{"formula": "monoclinic Ba₂GaSiP", "sg": "P2₁/m", "xc": "HSE06 hybrid DFT", "calculated direct gap Eg^dir [eV]": 0.69, "calculated band gap including spin-orbit coupling [eV]": 0.39, "calculated smallest direct gap including spin–orbit coupling (SOC) [eV]": 0.71}
{"formula": "C16H15AgN4O3S", "sg": "P-1", "xc": "HSE06 hybrid DFT", "calculated direct gap Eg^dir [eV]": 3.44, "calculated band gap including spin-orbit coupling [eV]": 3.35}
{"formula": "ternary skutterudite Co₂Ge₃Te₃", "xc": "HSE06 hybrid DFT", "calculated direct gap Eg^dir [eV]": 1.16, "calculated band gap including spin-orbit coupling [eV]": 1.08, "calculated smallest direct gap including spin–orbit coupling (SOC) [eV]": 1.12, "experiment": "band gap = 0.77 eV (n-type)"}
{"formula": "monoclinic CaAsO₂I", "sg": "P2₁/m", "xc": "r2SCAN meta-GGA", "calculated direct gap Eg^dir [eV]": 3.64, "calculated band gap including spin-orbit coupling [eV]": 2.93}